DFT results

## Hf2GaC (R3m)
r2SCAN results
unit cell volume (hexagonal axes): 195.1 Å³
number of atoms in the cell: 12

## CrB-type HfAl (Cmcm)
PET-OMat-S (machine-learned potential) results
unit cell volume: 152.3 Å³
number of formula units Z: 4

## InAlO3 (Imma)
PBE results
unit cell volume: 206.1 Å³
number of formula units Z: 4
volume per atom: 10.31 Å³

## Al3GaSnAs2Se (Cm)
HSE06 results
unit cell volume: 398.7 Å³
number of formula units Z: 2

## Co2PtNi (Pmmm)
PET-OMat-S (machine-learned potential) results
unit cell volume (4 atoms): 48.84 Å³

## SeO2 (P4_2/mbc)
r2SCAN results
unit cell volume: 364.1 Å³
number of atoms in the cell: 24

## Eu (Im-3m)
PBE+D3 results
unit cell volume: 77.90 Å³
number of atoms in the cell: 2
volume per atom: 38.95 Å³

## VNiSi (F-43m)
PBEsol results
unit cell volume: 160.2 Å³
number of formula units Z: 4
volume per atom: 13.35 Å³

## LaYPt2 (Amm2)
MACE-MPA-0 (machine-learned potential) results
unit cell volume: 192.5 Å³
number of atoms in the cell: 8
volume per atom: 24.06 Å³

## YZrZn2 (Fm-3m)
PBEsol results
unit cell volume (Z = 4): 314.6 Å³
volume per atom: 19.66 Å³

## L21 TiAlCo2
RPBE results
remark: doubtful
unit cell volume (16 atoms): 202.9 Å³
volume per atom: 12.68 Å³

## Y3Rh2Ag (P4/mmm)
r2SCAN results
unit cell volume: 127.5 Å³
number of formula units Z: 1
volume per atom: 21.26 Å³

## Mg2HgS3 (Fdd2)
PET-OMat-S (machine-learned potential) results
unit cell volume (96 atoms): 2331 Å³

## Cs2CdCl2Br2 (I4/mmm)
r2SCAN0+SOC results
unit cell volume (Z = 2): 499.5 Å³

## BaSr3Zn2 (P4mm)
LDA results
unit cell volume: 207.0 Å³
number of formula units Z: 1

## CaRhP (I4_1md)
MACE-MPA-0 (machine-learned potential) results
unit cell volume (Z = 4): 232.7 Å³

## LiIn5Se8 (P4_332)
r2SCAN+rVV10 results
unit cell volume: 1432 Å³
number of atoms in the cell: 56
volume per atom: 25.58 Å³

## K3Bi2Br9 (R32)
r2SCAN+rVV10 results
unit cell volume (hexagonal axes): 1680 Å³
number of atoms in the cell: 42
volume per atom: 40.01 Å³

## In2Al2Se5S (C2)
PBEsol results
unit cell volume: 444.4 Å³
number of atoms in the cell: 20

## TlS2VO8 (P-1)
PBE+U results
unit cell volume: 185.9 Å³
number of formula units Z: 1

## Zn2FeWO6 (P1)
r2SCAN+U results
unit cell volume (10 atoms): 109.0 Å³
volume per atom: 10.90 Å³

## TaNb2Mo3 (P4/mmm)
PET-OMat-S (machine-learned potential) results
unit cell volume: 101.4 Å³
number of atoms in the cell: 6

## ZrVCu2Ga4 (P4mm)
PBEsol results
unit cell volume: 119.0 Å³
number of formula units Z: 1

## GdMnRuGe2 (I-4m2)
MACE-MPA-0 (machine-learned potential) results
remark: not the ground state
unit cell volume (Z = 2): 177.1 Å³